Calculated properties

| Formula | Symmetry | Functional | Result |
|---|---|---|---|
| TaVSi2As2 | P4mm | SevenNet-0 (machine-learned potential) | unit cell volume (Z = 1) 92.73 Å³ |
| Mg2Ag2Ga2SeS5 | P1 | r2SCAN+D3(BJ) | unit cell volume 266.0 Å³; number of atoms in the cell 12 |
| Cs2LiScCl6 | Fm-3m | PET-OMAD-S (machine-learned potential) | unit-cell volume 1042 Å³; number of formula units Z 4 |
| Sc2B2S5O | C2 | PBE | conventional cell volume 352.2 Å³; number of atoms in the cell 20; volume per atom 17.61 Å³ |